crystal & method & total spin moment [μB per formula unit] \\
\hline
dolomite-type LuCr(BO₃)₂ & PBE & 0.00 \\